## CuAuSe4 in P21/m, electrons
r2SCAN+SOC results
remark: The undoped crystal's own electrons and holes change the coefficient by 10 μV/K or more up to 10¹⁸ per cm³ at 300 K, up to 10¹⁹ at 600 K and up to 10²⁰ at 900 K, and the second set's often at heavier doping and lower temperature too. Those values hang on the gap, and on giving electrons and holes the same relaxation time. r2SCAN usually makes a gap too narrow. HSE06 gives these bands a gap of 0.52 eV
maximum power factor divided by relaxation time at 600 K with a Seebeck coefficient magnitude of at least 100 μV/K: 11 ×10¹⁰ W/(m K² s)
maximum power factor divided by relaxation time at 900 K with a Seebeck coefficient magnitude of at least 100 μV/K: 24 ×10¹⁰ W/(m K² s)

## zinc thiogallate in P-42m, tetragonal, hole carriers
HSE06+SOC results
peak thermoelectric power factor per relaxation time at room temperature: 24 ×10¹⁰ W/(m K² s)
peak thermoelectric power factor per relaxation time at 600 K: 69 ×10¹⁰ W/(m K² s)
peak thermoelectric power factor per relaxation time at 900 K: 99 ×10¹⁰ W/(m K² s)

## SrCaCr2O8 (strontium calcium chromium oxide) in I-4m2, tetragonal, CB electrons
HSE06+SOC results
peak thermoelectric power factor per relaxation time at room temperature: 4.6 ×10¹⁰ W/(m K² s)
peak thermoelectric power factor per relaxation time at 600 K: 12 ×10¹⁰ W/(m K² s)
peak thermoelectric power factor per relaxation time at 900 K: 19 ×10¹⁰ W/(m K² s)

## MgAl2SiN4 in I-42m, tetragonal, CB electrons
HSE06+SOC results
maximum power factor divided by relaxation time at 600 K with a Seebeck coefficient magnitude of at least 100 μV/K: 7.3 ×10¹⁰ W/(m K² s)
maximum power factor divided by relaxation time at 900 K with a Seebeck coefficient magnitude of at least 100 μV/K: 15 ×10¹⁰ W/(m K² s)

## BaSr3Bi2O in I4mm, holes
HSE06+SOC results
peak thermoelectric power factor per relaxation time at room temperature: 5.0 ×10¹⁰ W/(m K² s)
peak thermoelectric power factor per relaxation time at 600 K: 9.6 ×10¹⁰ W/(m K² s)
peak thermoelectric power factor per relaxation time at 900 K: 14 ×10¹⁰ W/(m K² s)

## CaZnSi (calcium zinc silicide) in P6_3/mmc, hexagonal, hole carriers
HSE06+SOC results
peak thermoelectric power factor per relaxation time at room temperature: 2.5 ×10¹⁰ W/(m K² s)
peak thermoelectric power factor per relaxation time at 600 K: 7.7 ×10¹⁰ W/(m K² s)
peak thermoelectric power factor per relaxation time at 900 K: 14 ×10¹⁰ W/(m K² s)

## Ca2MgSbN in P4/mmm, tetragonal, CB electrons
r2SCAN+SOC results
remark: The undoped crystal's own electrons and holes change the coefficient by 10 μV/K or more up to 10¹⁹ per cm³ at 300 K, up to 10¹⁹ at 600 K and up to 10²⁰ at 900 K, and the second set's often at heavier doping and lower temperature too. Those values, of which some even have their sign reversed, hang on the gap, and on giving electrons and holes the same relaxation time. r2SCAN usually makes a gap too narrow. HSE06 gives these bands a gap of 0.05 eV
maximum power factor divided by relaxation time at 600 K with a Seebeck coefficient magnitude of at least 100 μV/K: 6.2 ×10¹⁰ W/(m K² s)
maximum power factor divided by relaxation time at 900 K with a Seebeck coefficient magnitude of at least 100 μV/K: 11 ×10¹⁰ W/(m K² s)

## chalcopyrite CuBS2, hole carriers
HSE06+SOC results
maximum power factor divided by relaxation time at room temperature with a Seebeck coefficient magnitude of at least 100 μV/K: 16 ×10¹⁰ W/(m K² s)

## Ti2TeSe6 in C2/m, monoclinic, hole carriers
HSE06+SOC results
peak thermoelectric power factor per relaxation time at room temperature: 3.8 ×10¹⁰ W/(m K² s)
peak thermoelectric power factor per relaxation time at 600 K: 11 ×10¹⁰ W/(m K² s)
peak thermoelectric power factor per relaxation time at 900 K: 21 ×10¹⁰ W/(m K² s)

## CoSbP in P2_1/c, monoclinic, CB electrons
HSE06+SOC results
peak thermoelectric power factor per relaxation time at room temperature: 22 ×10¹⁰ W/(m K² s)
peak thermoelectric power factor per relaxation time at 600 K: 57 ×10¹⁰ W/(m K² s)
peak thermoelectric power factor per relaxation time at 900 K: 89 ×10¹⁰ W/(m K² s)

## germanium monosulfide in P2_1/m, monoclinic, hole carriers
HSE06+SOC results
maximum power factor divided by relaxation time at room temperature with a Seebeck coefficient magnitude of at least 100 μV/K: 4.5 ×10¹⁰ W/(m K² s)
maximum power factor divided by relaxation time at 600 K with a Seebeck coefficient magnitude of at least 100 μV/K: 15 ×10¹⁰ W/(m K² s)

## LaTeF in P63/mmc, electrons
r2SCAN+SOC results
maximum power factor divided by relaxation time at 600 K with a Seebeck coefficient magnitude of at least 100 μV/K: 6.3 ×10¹⁰ W/(m K² s)
maximum power factor divided by relaxation time at 900 K with a Seebeck coefficient magnitude of at least 100 μV/K: 14 ×10¹⁰ W/(m K² s)

## TmBi2O4Cl in P4/mmm, tetragonal, hole carriers
r2SCAN+SOC results
peak thermoelectric power factor per relaxation time at room temperature: 13 ×10¹⁰ W/(m K² s)
peak thermoelectric power factor per relaxation time at 600 K: 37 ×10¹⁰ W/(m K² s)
peak thermoelectric power factor per relaxation time at 900 K: 54 ×10¹⁰ W/(m K² s)

## ordered Sr0.8Ca0.2O in I4/m, tetragonal, CB electrons
HSE06+SOC results
peak thermoelectric power factor per relaxation time at room temperature: 11 ×10¹⁰ W/(m K² s)
peak thermoelectric power factor per relaxation time at 600 K: 30 ×10¹⁰ W/(m K² s)
peak thermoelectric power factor per relaxation time at 900 K: 51 ×10¹⁰ W/(m K² s)

## SrGaAlSe4 (strontium gallium aluminum selenide) in P4/nbm, tetragonal, hole carriers
r2SCAN+SOC results
peak thermoelectric power factor per relaxation time at room temperature: 16 ×10¹⁰ W/(m K² s)
peak thermoelectric power factor per relaxation time at 600 K: 30 ×10¹⁰ W/(m K² s)
peak thermoelectric power factor per relaxation time at 900 K: 40 ×10¹⁰ W/(m K² s)

## AgCuIn2Te4 (silver copper indium telluride) in I-4, tetragonal, CB electrons
r2SCAN+SOC results
remark: The undoped crystal's own electrons and holes change the coefficient by 10 μV/K or more up to 10¹⁸ per cm³ at 600 K and up to 10¹⁸ at 900 K, and the second set's often at heavier doping and lower temperature too. Those values hang on the gap, and on giving electrons and holes the same relaxation time. r2SCAN usually makes a gap too narrow. HSE06 gives these bands a gap of 0.75 eV
peak thermoelectric power factor per relaxation time at room temperature: 2.7 ×10¹⁰ W/(m K² s)
peak thermoelectric power factor per relaxation time at 600 K: 9.4 ×10¹⁰ W/(m K² s)
peak thermoelectric power factor per relaxation time at 900 K: 21 ×10¹⁰ W/(m K² s)

## cesium tellurite in P321, trigonal, CB electrons
r2SCAN+SOC results
peak thermoelectric power factor per relaxation time at room temperature: 10 ×10¹⁰ W/(m K² s)
peak thermoelectric power factor per relaxation time at 600 K: 18 ×10¹⁰ W/(m K² s)
peak thermoelectric power factor per relaxation time at 900 K: 20 ×10¹⁰ W/(m K² s)

## defect chalcopyrite zinc gallium telluride, CB electrons
r2SCAN+SOC results
maximum power factor divided by relaxation time at room temperature with a Seebeck coefficient magnitude of at least 100 μV/K: 8.8 ×10¹⁰ W/(m K² s)
maximum power factor divided by relaxation time at 600 K with a Seebeck coefficient magnitude of at least 100 μV/K: 35 ×10¹⁰ W/(m K² s)

## Sr5Ge2N6 in C2/c, electrons
HSE06+SOC results
peak thermoelectric power factor per relaxation time at room temperature: 2.2 ×10¹⁰ W/(m K² s)
peak thermoelectric power factor per relaxation time at 600 K: 6.2 ×10¹⁰ W/(m K² s)
peak thermoelectric power factor per relaxation time at 900 K: 10 ×10¹⁰ W/(m K² s)

## Al2BiAs (aluminum bismuth arsenide) in I-42d, tetragonal, CB electrons
r2SCAN+SOC results
remark: The undoped crystal's own electrons and holes change the coefficient by 10 μV/K or more up to 10¹⁸ per cm³ at 900 K, and the second set's often at heavier doping and lower temperature too. Those values hang on the gap, and on giving electrons and holes the same relaxation time. r2SCAN usually makes a gap too narrow. HSE06 gives these bands a gap of 1.08 eV
peak thermoelectric power factor per relaxation time at room temperature: 11 ×10¹⁰ W/(m K² s)
peak thermoelectric power factor per relaxation time at 600 K: 41 ×10¹⁰ W/(m K² s)
peak thermoelectric power factor per relaxation time at 900 K: 81 ×10¹⁰ W/(m K² s)

## Ta4Ir5Sb5 (tantalum iridium antimonide) in I-4, tetragonal, CB electrons
r2SCAN+SOC results
remark: The undoped crystal's own electrons and holes change the coefficient by 10 μV/K or more up to 10¹⁸ per cm³ at 900 K, and the second set's often at heavier doping and lower temperature too. Those values hang on the gap, and on giving electrons and holes the same relaxation time. HSE06 gives these bands a gap of 1.53 eV
peak thermoelectric power factor per relaxation time at room temperature: 8.4 ×10¹⁰ W/(m K² s)
peak thermoelectric power factor per relaxation time at 600 K: 19 ×10¹⁰ W/(m K² s)
peak thermoelectric power factor per relaxation time at 900 K: 25 ×10¹⁰ W/(m K² s)

## Ba2AlH7 (barium aluminum hydride) in C2/c, monoclinic, hole carriers
HSE06+SOC results
peak thermoelectric power factor per relaxation time at room temperature: 13 ×10¹⁰ W/(m K² s)
peak thermoelectric power factor per relaxation time at 600 K: 23 ×10¹⁰ W/(m K² s)
peak thermoelectric power factor per relaxation time at 900 K: 25 ×10¹⁰ W/(m K² s)

## ordered Hg0.5Cd0.5Te in P-4m2, tetragonal, CB electrons
HSE06+SOC results
peak thermoelectric power factor per relaxation time at room temperature: 0.77 ×10¹⁰ W/(m K² s)
peak thermoelectric power factor per relaxation time at 600 K: 2.2 ×10¹⁰ W/(m K² s)
peak thermoelectric power factor per relaxation time at 900 K: 4.1 ×10¹⁰ W/(m K² s)

## B1 magnesium sulfide, CB electrons
r2SCAN+SOC results
peak thermoelectric power factor per relaxation time at room temperature: 7.7 ×10¹⁰ W/(m K² s)
peak thermoelectric power factor per relaxation time at 600 K: 21 ×10¹⁰ W/(m K² s)
peak thermoelectric power factor per relaxation time at 900 K: 39 ×10¹⁰ W/(m K² s)

## ordered inverse spinel magnesium orthotitanate, CB electrons
HSE06+SOC results
peak thermoelectric power factor per relaxation time at room temperature: 8.2 ×10¹⁰ W/(m K² s)
peak thermoelectric power factor per relaxation time at 600 K: 15 ×10¹⁰ W/(m K² s)

## BiSiTe3 in R-3, rhombohedral, CB electrons
r2SCAN+SOC results
remark: The undoped crystal's own electrons and holes change the coefficient by 10 μV/K or more up to 10¹⁸ per cm³ at 600 K and up to 10¹⁹ at 900 K, and the second set's often at heavier doping and lower temperature too. Those values hang on the gap, and on giving electrons and holes the same relaxation time. r2SCAN usually makes a gap too narrow. HSE06 gives these bands a gap of 0.39 eV
maximum power factor divided by relaxation time at room temperature with a Seebeck coefficient magnitude of at least 100 μV/K: 2.4 ×10¹⁰ W/(m K² s)
maximum power factor divided by relaxation time at 600 K with a Seebeck coefficient magnitude of at least 100 μV/K: 12 ×10¹⁰ W/(m K² s)

## rhenium nitride tetrachloride in I4, tetragonal, CB electrons
r2SCAN+SOC results
remark: The undoped crystal's own electrons and holes change the coefficient by 10 μV/K or more up to 10¹⁹ per cm³ at 900 K, and the second set's often at heavier doping and lower temperature too. Those values hang on the gap, and on giving electrons and holes the same relaxation time. r2SCAN usually makes a gap too narrow. HSE06 gives these bands a gap of 1.87 eV
peak thermoelectric power factor per relaxation time at 600 K: 12 ×10¹⁰ W/(m K² s)
peak thermoelectric power factor per relaxation time at 900 K: 13 ×10¹⁰ W/(m K² s)

## PbBi6O4(PO4)4 in P-1, triclinic, hole carriers
HSE06+SOC results
peak thermoelectric power factor per relaxation time at room temperature: 5.8 ×10¹⁰ W/(m K² s)
peak thermoelectric power factor per relaxation time at 600 K: 9.2 ×10¹⁰ W/(m K² s)
peak thermoelectric power factor per relaxation time at 900 K: 11 ×10¹⁰ W/(m K² s)

## CaSnTeO6 in P312, trigonal, hole carriers
HSE06+SOC results
remark: The holes are so heavy that they may hop rather than move in bands, which the calculation assumes
peak thermoelectric power factor per relaxation time at room temperature: 13 ×10¹⁰ W/(m K² s)
peak thermoelectric power factor per relaxation time at 600 K: 18 ×10¹⁰ W/(m K² s)
peak thermoelectric power factor per relaxation time at 900 K: 18 ×10¹⁰ W/(m K² s)

## Ba2Si3O8 in P21/c, electrons
r2SCAN+SOC results
peak thermoelectric power factor per relaxation time at room temperature: 2.9 ×10¹⁰ W/(m K² s)
peak thermoelectric power factor per relaxation time at 600 K: 7.9 ×10¹⁰ W/(m K² s)
peak thermoelectric power factor per relaxation time at 900 K: 12 ×10¹⁰ W/(m K² s)

## Mg2CdTeSe2 in Cmc2_1, orthorhombic, hole carriers
r2SCAN+SOC results
peak thermoelectric power factor per relaxation time at room temperature: 7.2 ×10¹⁰ W/(m K² s)
peak thermoelectric power factor per relaxation time at 600 K: 15 ×10¹⁰ W/(m K² s)
peak thermoelectric power factor per relaxation time at 900 K: 20 ×10¹⁰ W/(m K² s)

## K2AgTaS4 (potassium silver tantalum sulfide) in Fddd, orthorhombic, CB electrons
HSE06+SOC results
peak thermoelectric power factor per relaxation time at room temperature: 11 ×10¹⁰ W/(m K² s)
peak thermoelectric power factor per relaxation time at 600 K: 14 ×10¹⁰ W/(m K² s)
peak thermoelectric power factor per relaxation time at 900 K: 15 ×10¹⁰ W/(m K² s)